Calculated properties

| crystal | space group | theory | result |
|---|---|---|---|
| ScAlRu₂ | No. 225 | DFT-PBEsol | average linear CTE at room temperature 8.974 10⁻⁶/K; average Grüneisen parameter at room temperature 1.827; C_p at room temperature 95.64 J/(mol K); S(298.15 K) 118.08 J/(mol K) |
| Rb₂LiCoH₆ | No. 164 | DFT (r2SCAN) | entropy of lattice vibrations at 50 K 29 J/(mol K); entropy of lattice vibrations at 100 K 68 J/(mol K); entropy of lattice vibrations at 200 K 126 J/(mol K); entropy of lattice vibrations at 298 K 170 J/(mol K); entropy of lattice vibrations at 600 K 280 J/(mol K); entropy of lattice vibrations at 1000 K 385 J/(mol K) |